First-principles data

crystal	symmetry	functional	result
C15H17N3OS	P-1, no. 2	r2SCAN+rVV10	main component V_zz of the EFG tensor at O 17.4 ×10²¹ V/m²; η of the EFG at O 0.74; magnitude of C_Q(O) 10.8 MHz; highest O NQR frequency 2.97 MHz; main component V_zz of the EFG tensor at S 17.7 ×10²¹ V/m²; η of the EFG at S 0.93
AuPdRh2Mg4	R-3m, no. 166	DFT-r2SCAN	main component V_zz of the EFG tensor at Rh -0.06 ×10²¹ V/m²; η of the EFG at Rh 0.00; main component V_zz of the EFG tensor at Pd -0.34 ×10²¹ V/m²; η of the EFG at Pd 0.00; magnitude of C_Q(Pd) 5.35 MHz; highest Pd NQR frequency 1.61 MHz
ZnFe2Ti	P4/mmm, no. 123	DFT-r2SCAN	main component V_zz of the EFG tensor at Zn 0.31 ×10²¹ V/m²; η of the EFG at Zn 0.00; magnitude of C_Q(Zn) 0.902 MHz; highest Zn NQR frequency 0.271 MHz
Ag2SO4F	C2, no. 5	r2SCAN+rVV10	main component V_zz of the EFG tensor at Ag 1.40 ×10²¹ V/m²; η of the EFG at Ag 0.58; main component V_zz of the EFG tensor at S -0.80 ×10²¹ V/m²; η of the EFG at S 0.93; magnitude of C_Q(S) 1.35 MHz; highest S NQR frequency 0.765 MHz
Ti2NbFe9	R-3m	DFT-r2SCAN	main component V_zz of the EFG tensor at Ti 0.67 ×10²¹ V/m²; η of the EFG at Ti 0.00; magnitude of C_Q(Ti) 3.98 MHz; highest Ti NQR frequency 0.853 MHz; main component V_zz of the EFG tensor at Nb 8.90 ×10²¹ V/m²; η of the EFG at Nb 0.00
RhLi2F6	P4_2/mnm, no. 136	DFT-r2SCAN	main component V_zz of the EFG tensor at Li -0.043 ×10²¹ V/m²; η of the EFG at Li 0.96; magnitude of C_Q(Li) 0.041 MHz; highest Li NQR frequency 0.024 MHz; main component V_zz of the EFG tensor at Rh -22.1 ×10²¹ V/m²; η of the EFG at Rh 0.02
LaNiIn4	Pmma	DFT-r2SCAN	main component V_zz of the EFG tensor at La 7.34 ×10²¹ V/m²; η of the EFG at La 0.19; magnitude of C_Q(La) 36.6 MHz; highest La NQR frequency 7.81 MHz; main component V_zz of the EFG tensor at Ni 1.59 ×10²¹ V/m²; η of the EFG at Ni 0.39
BaCoIrO6	P312	r2SCAN+U	main component V_zz of the EFG tensor at Ba -5.64 ×10²¹ V/m²; η of the EFG at Ba 0.13; magnitude of C_Q(Ba) 32.2 MHz; highest Ba NQR frequency 16.2 MHz; main component V_zz of the EFG tensor at Co 1.52 ×10²¹ V/m²; η of the EFG at Co 0.35
AgNa2KCl4	Cmcm, no. 63	r2SCAN+rVV10	main component V_zz of the EFG tensor at K -0.67 ×10²¹ V/m²; η of the EFG at K 0.08; magnitude of C_Q(K) 0.982 MHz; highest K NQR frequency 0.492 MHz; main component V_zz of the EFG tensor at Na 0.55 ×10²¹ V/m²; η of the EFG at Na 0.21
Pd4In3Sn	Im-3m	DFT-r2SCAN	main component V_zz of the EFG tensor at Pd 0.74 ×10²¹ V/m²; η of the EFG at Pd 0.00; magnitude of C_Q(Pd) 11.9 MHz; highest Pd NQR frequency 3.56 MHz; main component V_zz of the EFG tensor at In 2.77 ×10²¹ V/m²; η of the EFG at In 0.00
MgH4S2I2	Cmm2, no. 35	r2SCAN+rVV10	main component V_zz of the EFG tensor at Mg -0.55 ×10²¹ V/m²; η of the EFG at Mg 0.12; magnitude of C_Q(Mg) 2.62 MHz; highest Mg NQR frequency 0.785 MHz; main component V_zz of the EFG tensor at H 1.98 ×10²¹ V/m²; η of the EFG at H 0.12
NbCo2B4	Immm	DFT-r2SCAN	main component V_zz of the EFG tensor at Nb -4.21 ×10²¹ V/m²; η of the EFG at Nb 0.04; magnitude of C_Q(Nb) 32.6 MHz; highest Nb NQR frequency 5.43 MHz; main component V_zz of the EFG tensor at Co -1.72 ×10²¹ V/m²; η of the EFG at Co 0.91